DFT results

## hexagonal SrRh3Ga2 (No. 191)
r²SCAN results
mean Bader basin volume (Sr): 17.9 Å³
mean Bader basin volume (Rh): 20.4 Å³
mean Bader basin volume (Ga): 13.4 Å³

## monoclinic La8FeGa2 (No. 12)
r²SCAN results
field gradient Vzz (Fe): 2.54 ×10²¹ V/m²
field gradient's asymmetry (Fe): 0.88
field gradient Vzz (Ga): -3.15 ×10²¹ V/m²
field gradient's asymmetry (Ga): 0.54
quadrupole coupling size (Ga): 13.0 MHz
highest NQR line (Ga): 6.82 MHz

## tetragonal AgIn3P2Te2 (No. 115)
r2SCAN+rVV10 and r2SCAN results
mean longitudinal polar phonon: 31 meV

## tetragonal SrCu2O2 (No. 141)
r²SCAN results
volume: 14.6 Å³ per atom

## Pm-3m LaSn3(111) on Fm-3m Mg2Ge(111)
r2SCAN+rVV10 results
shortest distance across: 2.86 Å
interface dipole: 0.750 eV

## tetragonal Ca4ZnO5 (No. 79), electron transport
r2SCAN + spin-orbit coupling results
Seebeck coefficient at 900 K (doping 1e+18 per cm³): -533 μV/K
Seebeck coefficient at 900 K (doping 1e+19 per cm³): -337 μV/K
Seebeck coefficient at 900 K (doping 1e+20 per cm³): -156 μV/K

## orthorhombic CoPSe (No. 61)
r²SCAN results
electron mass (along b): 0.79 m_e
electron mass (along c): 1.9 m_e
electron mass (along a): 2.0 m_e

## CuGaSe2(110)/CuCl(110) junction
HSE results
remark: this method missed its lab check
valence offset (film less substrate): 0.35 eV
conduction offset (film less substrate): -0.63 eV

## tetragonal Ag6CrSiO8 (No. 141), valence-band holes
HSE06 + spin-orbit coupling results
Seebeck coefficient at 600 K (doping 1e+18 per cm³): 585 μV/K
Seebeck coefficient at 600 K (doping 1e+19 per cm³): 419 μV/K
Seebeck coefficient at 600 K (doping 1e+20 per cm³): 228 μV/K
Seebeck coefficient at 600 K (doping 1e+21 per cm³): 59 μV/K

## cubic Au12ZnCu3 (No. 229)
PET-OMat-S (machine-learned potential) results
volume: 16.6 Å³ per atom

## hexagonal Gd2Zn17 (No. 194)
r²SCAN results
magnetisation: 0.011 T
spin polarisation at Fermi level: -15 %

## MgHg2ZnTe4 (P-4m2)
WC results
volume: 32.4 Å³ per atom

## amorphous Hf0.6Y0.4O1.8/InP stack
r²SCAN results
remark: a learned potential made the glass; this method failed its lab check
insulator density: 7.385 g/cm³
insulator's optical permittivity: 3.933

## monoclinic CdAg2Zn (No. 12)
HSE results
volume: 17.7 Å³ per atom

## tetragonal KCmS4 (No. 125)
r²SCAN results
field gradient Vzz (K): -1.18 ×10²¹ V/m²
field gradient's asymmetry (K): 0.00
quadrupole coupling size (K): 1.72 MHz
highest NQR line (K): 0.860 MHz
field gradient Vzz (S): 25.7 ×10²¹ V/m²
field gradient's asymmetry (S): 0.06

## RbSmS2(0001)/ZrGeTe4(010) junction
r2SCAN+rVV10 with HSE06 band edges results
remark: 4f levels left out
valence offset (film less substrate): 0.33 eV
conduction offset (film less substrate): 2.79 eV

## Sr2Cu4SnAs3 (P-4m2)
r²SCAN results
unscreened plasma energy of free electrons: 3.51 eV
least unscreened plasma energy over polarisations: 1.63 eV
lowest plasmon: 14.08 eV
sunlight absorbed by an opaque piece: 49 %
daylight through a 10 nm film: 48 %
width of hyperbolic range: 0.23 eV

## orthorhombic In4P3Sb (No. 38), -0.75% (100) biaxial strain
GFN1-xTB (tight binding) results
energy relative to the unstrained cell: 0.923 meV/atom
mean in-plane stress, positive in tension: -0.698 GPa

## Ag(111)/MgTe(10-10) stack
r2SCAN+rVV10 results
remark: this method failed a lab check: work of separation
work of separation: 0.832 J/m²

## monoclinic Ca4Pd4Sn3 (No. 15)
r²SCAN results
mean Bader charge (Ca): 1.39 e
mean Bader charge (Pd): -1.09 e
mean Bader charge (Sn): -0.40 e

## CsBeNpTe3 (P21/m)
r2SCAN+rVV10 results
largest spin moment within a sphere: 3.82 μB

## monoclinic Mn2Te3O8 (No. 15), T/K = 300
r2SCAN+U results
cubic forces at classical thermal displacements percent of harmonic: 16
four phonon percent of heat carrying phonons scattering: 12
tunnelling percent of conductivity: 21

## Zr5Te4(110)/NaMgF3(101) stack
r2SCAN+rVV10 results
shortest distance across: 2.33 Å
interface dipole: 1.92 eV

## β-O (R-3m)
HSE06+D3 results
calculated band gap: 4.27 eV